DFT results

| crystal | symmetry | system | theory | remark | solution energy E_sol (elemental solute reference) [eV] |
|---|---|---|---|---|---|
| AlB2-type ScB₂ | - | dilute O atom occupying a B lattice site (OB) | DFT (r2SCAN) | with a chemical potential of -1.35 eV for the replaced atom | -1.77 |
| Cr₃Ge | Pm3̄n | dilute La impurity | DFT (r2SCAN) | it replaces Cr; with a chemical potential of 0.0 eV for the replaced atom | 3.57 |